First-principles data

- Nb2Co3Ni3 (Pmmm): r2SCAN with spin–orbit coupling local orbital moment on Nb for spin quantisation along the a axis -0.003 μB, orbital moment μL of Nb for b-axis magnetisation -0.003 μB
- Ni2Pd2Au3In2 (P-1), P-1 order with 43% unlike pairs: DFT-PBEsol V/N 15.5 Å3/atom
- GaAl3B2P6 (P3m1): DFT-PBEsol (remark: doubtful) static k value 11.1
- orthorhombic germanium disulfide (Fdd2), hole transport: r2SCAN with spin–orbit coupling (remark: The holes are so heavy that they may hop rather than move in bands, which the calculation assumes) absolute Seebeck coefficient S(T = 600 K) at doping level N = 1e+18 cm⁻³ 812 uV/K, absolute Seebeck coefficient S(T = 600 K) at doping level N = 1e+19 cm⁻³ 614 uV/K, absolute Seebeck coefficient S(T = 600 K) at doping level N = 1e+20 cm⁻³ 416 uV/K, absolute Seebeck coefficient S(T = 600 K) at doping level N = 1e+21 cm⁻³ 218 uV/K
- ZrTi2CuN (P4/mmm): DFT (LDA) lowest optical phonon frequency at Γ (imaginary shown as negative) 110.1 cm-1
- Mg2Cd4SeTe5 (P3m1): DFT-PBEsol lowest optical phonon frequency at Γ (imaginary shown as negative) 18.55 cm-1
- Y4AsTe2Se (P2/m): r2SCAN+rVV10 lightness (L*) 55, a* value 6, yellowness (b*) 2, C* 7
- manganese monogermanide (Pm-3m), in the unit cell of MnSi: PBEsol+DMFT maximum PM-phase persistent d-shell moment 0.469 μB, maximum equal-time d-shell moment 1.892 μB, quasiparticle mass renormalization 1.513